Calculated properties

r²SCAN+rVV10 with HSE06 band edges run on cubic MgCd3S4 [#215], v(Mg) (remark: further charges may be stable) finished: photoluminescence linewidth at 300 K for recombination of a conduction-band electron with the defect in charge state -1 = 0.43 eV
DFT (r2SCAN) run on monoclinic Nb3V2Te4 [#10] finished: magnetization M = 0.00 μ_B/atom
r²SCAN shifted to the HSE06 gap run on K2NaPuF6 [P21/c] finished: refractive index at 589 nm at 9° to the c axis = 1.44, n (E ∥ b, λ = 589 nm) = 1.45, refractive index nearly perpendicular to (100) at a wavelength of 589 nm = 1.45
r²SCAN shifted to the HSE06 gap with spin–orbit coupling run on monoclinic IrBiSb [#14] finished: refractive index at 589 nm for light polarized at 49° to a = 4.25, n (E ∥ b, λ = 589 nm) = 4.33, refractive index at 589 nm at 24° to the c axis = 4.93